Calculated properties

r2SCAN+rVV10 run on PaAcCs2S4 (P2/m, no. 10) finished: formation energy = -1.9 eV/atom
optB88-vdW run on Al2PtIr (Fm-3m, no. 225) finished: formation energy = -0.9 eV/atom
r2SCAN+rVV10 run on InGaP (10.8% In) (F-43m, no. 216), random substitutional alloy finished: formation energy = -0.5 eV/atom
r2SCAN+U run on Al2Mn3O8 (C2/m, no. 12) finished: formation energy = -2.4 eV/atom
DFT-r2SCAN run on AmLi4As2 (R-3m, no. 166) finished: formation energy = -0.9 eV/atom
DFT-r2SCAN run on GaInIrCa (Cmc21, no. 36) finished: formation energy = -0.6 eV/atom
r2SCAN+rVV10 run on Ba2SnSe3F2 (Pnma) finished: formation energy = -2.4 eV/atom
DFT-r2SCAN run on strontium hafnium sulfide (P21/m, no. 11) finished: formation energy = -2.0 eV/atom
DFT (LDA) run on ZrSr2Ba4O8 (I4/mmm, no. 139) (remark: doubtful: it includes the strain energy of another functional's geometry) finished: formation energy = -3.1 eV/atom
r2SCAN+rVV10 run on Cs2HgIn2Cl6 (P-1) finished: formation energy = -1.5 eV/atom
DFT-PBEsol run on InNiPdMg (F-43m, no. 216) finished: formation energy = -0.4 eV/atom
DFT-r2SCAN run on Ti3CrAl2C2 (P3m1) finished: formation energy = -0.6 eV/atom
DFT (LDA) run on Ag2Au5V (I4/mmm, no. 139) finished: formation energy = 0.0 eV/atom
DFT-PBEsol run on BeSiBi2 (I-42d) finished: formation energy = 0.3 eV/atom
DFT-r2SCAN run on Zr3Fe20B6 (Fm-3m) finished: formation energy = -0.2 eV/atom
SCAN+rVV10 run on GaYLi2Te4 (I-4, no. 82) finished: formation energy = -0.9 eV/atom